Computed values

When Ir2Y2Si [C2/c, no. 15] is calculated with derived from r²SCAN and from the RPA on formation and cohesion (on r²SCAN's orbitals), the absolute deviation of the functional's formation energy E_f from the RPA value is 0.05 eV per atom. We ran derived from r²SCAN and from the RPA on formation and cohesion (on r²SCAN's orbitals) on Sc2GaP [Cmcm] and found that its absolute deviation of the functional's formation energy E_f from the RPA value is 0.07 eV per atom.